When praseodymium oxytelluride (101) (I4/mmm) covered by hafnium oxide (111) (Fm-3m) is calculated with r2SCAN+rVV10, the ideal work of separation is 0.46 J/m2, the shortest interatomic distance across the interface is 2.67 Å and the interface dipole barrier is 0.18 eV.
When Fm-3m Ac(100) on Fm-3m Au(100) is calculated with r2SCAN+rVV10, the ideal work of separation is 2.71 J/m2, the shortest interatomic distance across the interface is 3.18 Å and the Φ(film) − Φ(substrate) is -2.61 eV.